When hexagonal Ru$_2$Ba$_5$O$_{10}$ (No. 194) is calculated with r2SCAN, the maximum on-site magnetic moment is 1.43 Bohr magnetons, the μ$_{0M}$ is 0.00 T and the energy gain of the FM state over the most stable alternative spin configuration is -43 meV per magnetic atom.
When InMoO3 (R3c) is calculated with r2SCAN+U (remark: the magnetic order is undecided), the maximum on-site magnetic moment is 1.82 Bohr magnetons, the μ$_{0M}$ is 0.56 T and the energy gain of the FM state over the most stable alternative spin configuration is 0.1 meV per magnetic atom.
When tetragonal Fe$_4$SrC$_3$ (No. 123) is calculated with r2SCAN, the maximum on-site magnetic moment is 2.11 Bohr magnetons, the μ$_{0M}$ is 0.00 T, the Fermi-level spin polarization magnitude is 0.00 % and the energy gain of the FM state over the most stable alternative spin configuration is -118 meV per magnetic atom.
When orthorhombic ReYO$_4$ (No. 63) is calculated with r2SCAN (remark: the magnetic order is undecided), the maximum on-site magnetic moment is 0.26 Bohr magnetons, the μ$_{0M}$ is 0.00 T, the Fermi-level spin polarization magnitude is 0.00 % and the energy gain of the FM state over the most stable alternative spin configuration is -1 meV per magnetic atom.
We ran r2SCAN on orthorhombic Fe$_{14}$VGe (No. 65) and found that its maximum on-site magnetic moment is 2.82 Bohr magnetons, its μ$_{0M}$ is 2.07 T and its Fermi-level spin polarization magnitude is 37 %.
When Hf2Ti6MnB18 (R-3m) is calculated with r2SCAN, the maximum on-site magnetic moment is 3.28 Bohr magnetons, the μ$_{0M}$ is 0.17 T, the Fermi-level spin polarization magnitude is 42 % and the energy gain of the FM state over the most stable alternative spin configuration is 47 meV per magnetic atom.
We ran r2SCAN on trigonal W$_2$HfO$_6$ (No. 162) and found that its maximum on-site magnetic moment is 0.38 Bohr magnetons, its μ$_{0M}$ is 0.00 T, its Fermi-level spin polarization magnitude is 0.00 % and its energy gain of the FM state over the most stable alternative spin configuration is -10 meV per magnetic atom.
When trigonal Mn$_2$PbO$_6$ (No. 162) is calculated with r2SCAN, the maximum on-site magnetic moment is 2.41 Bohr magnetons, the μ$_{0M}$ is 0.00 T and the energy gain of the FM state over the most stable alternative spin configuration is -14 meV per magnetic atom.